## TaRuN2 (space group P3m1)
LDA results
cell volume V (4 atoms): 48.31 Å³
volume per atom: 12.08 Å³

## CaNi9Rh3Ge2As5 (space group Pm)
r2SCAN results
cell volume V: 283.0 Å³
number of atoms in the cell: 20

## rock-salt PbSe (space group Fm-3m)
SevenNet-0 (machine-learned potential) results
cell volume V: 241.0 Å³
number of formula units Z: 4
volume per atom: 30.12 Å³

## ScAl3O6 (space group Cm)
rigid-ion Morse (force field) results
cell volume V: 198.8 Å³
number of formula units Z: 2

## LuPd (space group P21/m)
r2SCAN results
cell volume V: 83.21 Å³
number of formula units Z: 2

## Cs3(TeO3)I (space group P3)
r2SCAN results
cell volume V (8 atoms): 306.4 Å³

## Ca2CdO3 (space group P-3m1)
HSE06 results
cell volume V (Z = 1): 81.60 Å³

## Zn2SnSiAs3P (space group P1)
SevenNet-l3i5 (machine-learned potential) results
cell volume V: 188.2 Å³
number of formula units Z: 1
volume per atom: 23.53 Å³

## Be4Se3S (space group P-43m)
r2SCAN results
cell volume V: 131.8 Å³
number of formula units Z: 1
volume per atom: 16.47 Å³

## In2SeS (space group R3m)
SCAN+rVV10 results
cell volume V (hexagonal axes): 303.0 Å³
number of atoms in the cell: 12
volume per atom: 25.25 Å³

## Ca2AgBiO4 (space group Pmc21)
PBEsol results
cell volume V (Z = 2): 230.9 Å³

## HgZnSe2 (space group R3m)
PW91 results
cell volume V (hexagonal axes): 323.2 Å³
number of atoms in the cell: 12